Simulation summary

BaAg₄In₆ (No. 187) by r2SCAN -> interband ε_2 at 3 eV 8.7, interband ε_2 at 5 eV 2.3
Pd3Sn2As (Cmc21) by r2SCAN -> interband ε_2 at 3 eV 14, interband ε_2 at 5 eV 6.9
Y₄CoGa₁₂ (No. 229) by r2SCAN -> interband ε_2 at 0.5 eV 107, interband ε_2 at 0.75 eV 59, interband ε_2 at 1 eV 50, interband ε_2 at 1.25 eV 51, interband ε_2 at 1.5 eV 33, interband ε_2 at 2 eV 29
SrNiSi (No. 14) by r2SCAN -> interband ε_2 at 3 eV 7.7, interband ε_2 at 5 eV 6.0
Y₂ScSe₄ (No. 74) by r2SCAN+rVV10 -> interband ε_2 at 0.5 eV 0.90, interband ε_2 at 0.75 eV 0.50, interband ε_2 at 1 eV 0.48, interband ε_2 at 1.25 eV 0.38, interband ε_2 at 1.5 eV 0.76, interband ε_2 at 2 eV 0.84
PdAu₈In₂ (No. 12) by r2SCAN -> interband ε_2 at 3 eV 8.3, interband ε_2 at 5 eV 5.0
TiPtCu₂Zn (No. 11) by r2SCAN -> interband ε_2 at 3 eV 18, interband ε_2 at 5 eV 7.2
Sr₃Ni₄In₂ (No. 12) by r2SCAN -> interband ε_2 at 3 eV 7.4, interband ε_2 at 5 eV 3.3
MgPt3Zn2 (Cmmm) by r2SCAN -> interband ε_2 at 3 eV 10, interband ε_2 at 5 eV 6.5
LuAu₂ (No. 139) by r2SCAN -> interband ε_2 at 0.5 eV 11, interband ε_2 at 0.75 eV 9.6, interband ε_2 at 1 eV 9.0, interband ε_2 at 1.25 eV 9.2, interband ε_2 at 1.5 eV 13, interband ε_2 at 2 eV 27
Hf₃NbC₄ (No. 65) by r2SCAN -> interband ε_2 at 3 eV 12, interband ε_2 at 5 eV 10
NiRhPd (No. 107) by r2SCAN -> interband ε_2 at 0.5 eV 113, interband ε_2 at 0.75 eV 83, interband ε_2 at 1 eV 66, interband ε_2 at 1.25 eV 44, interband ε_2 at 1.5 eV 35, interband ε_2 at 2 eV 24
La₃NiPd₂ (No. 11) by r2SCAN -> interband ε_2 at 0.5 eV 78, interband ε_2 at 0.75 eV 42, interband ε_2 at 1 eV 25, interband ε_2 at 1.25 eV 22, interband ε_2 at 1.5 eV 23, interband ε_2 at 2 eV 19
Zr₂Ni₉Zn (No. 123) by r2SCAN -> interband ε_2 at 3 eV 19, interband ε_2 at 5 eV 7.7
beta-Rh₂As by r2SCAN -> interband ε_2 at 0.5 eV 50, interband ε_2 at 0.75 eV 53, interband ε_2 at 1 eV 34, interband ε_2 at 1.25 eV 26, interband ε_2 at 1.5 eV 22, interband ε_2 at 2 eV 23
Pd₃AuZn₈ (No. 12) by r2SCAN -> interband ε_2 at 3 eV 10, interband ε_2 at 5 eV 6.5